When K2Mn(CO3)2 (R-3m) is calculated with r²SCAN+U, the ratio of bulk to shear moduli (K/G) is 2.74, the longitudinal speed of sound is 5.46 km/s, the shear sound velocity is 2.71 km/s, the Debye-averaged speed of sound is 3.04 km/s, the θ_Debye is 389 K and the amorphous limit of the lattice thermal conductivity is 1.1 W/(m·K).
When Ba₅PI₅ (C2/m) is calculated with r²SCAN+rVV10 (remark: metallic, and in good metals electrons carry most of the heat), the ratio of bulk to shear moduli (K/G) is 1.98, the longitudinal speed of sound is 2.83 km/s, the shear sound velocity is 1.56 km/s, the Debye-averaged speed of sound is 1.73 km/s, the θ_Debye is 147 K and the amorphous limit of the lattice thermal conductivity is 0.27 W/(m·K).
We ran r2SCAN meta-GGA on MgZr₂N (R3̄m) (remark: metallic, and in good metals electrons carry most of the heat) and found that its ratio of bulk to shear moduli (K/G) is 2.40, its longitudinal speed of sound is 5.47 km/s, its shear sound velocity is 2.83 km/s, its Debye-averaged speed of sound is 3.17 km/s, its θ_Debye is 359 K and its amorphous limit of the lattice thermal conductivity is 0.90 W/(m·K).
When CoAuZn₅ (P4/mmm) is calculated with r2SCAN meta-GGA (remark: metallic, and in good metals electrons carry most of the heat), the ratio of bulk to shear moduli (K/G) is 2.88, the longitudinal speed of sound is 4.09 km/s, the shear sound velocity is 1.99 km/s, the Debye-averaged speed of sound is 2.24 km/s, the θ_Debye is 272 K and the amorphous limit of the lattice thermal conductivity is 0.75 W/(m·K).
We ran r²SCAN+rVV10 on Fe(SCN)₂ (C2/m) and found that its ratio of bulk to shear moduli (K/G) is 1.99, its longitudinal speed of sound is 4.21 km/s, its shear sound velocity is 2.31 km/s, its Debye-averaged speed of sound is 2.58 km/s, its θ_Debye is 302 K and its amorphous limit of the lattice thermal conductivity is 0.76 W/(m·K).
When CaPtInSn (C2/m) is calculated with r2SCAN meta-GGA (remark: metallic, and in good metals electrons carry most of the heat), the ratio of bulk to shear moduli (K/G) is 1.98, the longitudinal speed of sound is 3.86 km/s, the shear sound velocity is 2.12 km/s, the Debye-averaged speed of sound is 2.36 km/s, the θ_Debye is 249 K and the amorphous limit of the lattice thermal conductivity is 0.56 W/(m·K).
When Sc3ZrAu4 (R-3m) is calculated with r2SCAN meta-GGA (remark: metallic, and in good metals electrons carry most of the heat), the ratio of bulk to shear moduli (K/G) is 3.68, the longitudinal speed of sound is 3.90 km/s, the shear sound velocity is 1.74 km/s, the Debye-averaged speed of sound is 1.96 km/s, the θ_Debye is 217 K and the amorphous limit of the lattice thermal conductivity is 0.57 W/(m·K).
When MgMn₆GaGe₅ (Cm) is calculated with r2SCAN meta-GGA (remark: metallic, and in good metals electrons carry most of the heat), the ratio of bulk to shear moduli (K/G) is 1.30, the longitudinal speed of sound is 4.89 km/s, the shear sound velocity is 3.02 km/s, the Debye-averaged speed of sound is 3.33 km/s, the θ_Debye is 401 K and the amorphous limit of the lattice thermal conductivity is 1.0 W/(m·K).
When Ti₂Pt₂GaAl (P6̄m2) is calculated with r2SCAN meta-GGA (remark: metallic, and in good metals electrons carry most of the heat), the ratio of bulk to shear moduli (K/G) is 2.78, the longitudinal speed of sound is 4.90 km/s, the shear sound velocity is 2.42 km/s, the Debye-averaged speed of sound is 2.71 km/s, the θ_Debye is 325 K and the amorphous limit of the lattice thermal conductivity is 0.88 W/(m·K).
When K₂WO₄ (C2/m) is calculated with r2SCAN meta-GGA, the ratio of bulk to shear moduli (K/G) is 3.27, the longitudinal speed of sound is 3.31 km/s, the shear sound velocity is 1.54 km/s, the Debye-averaged speed of sound is 1.74 km/s, the θ_Debye is 196 K and the amorphous limit of the lattice thermal conductivity is 0.51 W/(m·K).
We ran r2SCAN meta-GGA on YPt4B (P6/mmm) (remark: metallic, and in good metals electrons carry most of the heat) and found that its ratio of bulk to shear moduli (K/G) is 2.89, its longitudinal speed of sound is 4.43 km/s, its shear sound velocity is 2.15 km/s, its Debye-averaged speed of sound is 2.42 km/s, its θ_Debye is 285 K and its amorphous limit of the lattice thermal conductivity is 0.76 W/(m·K).
We ran r2SCAN meta-GGA on Sc₆C₂AsS₃ (C2/m) (remark: metallic, and in good metals electrons carry most of the heat) and found that its ratio of bulk to shear moduli (K/G) is 1.38, its longitudinal speed of sound is 7.60 km/s, its shear sound velocity is 4.61 km/s, its Debye-averaged speed of sound is 5.10 km/s, its θ_Debye is 595 K and its amorphous limit of the lattice thermal conductivity is 1.4 W/(m·K).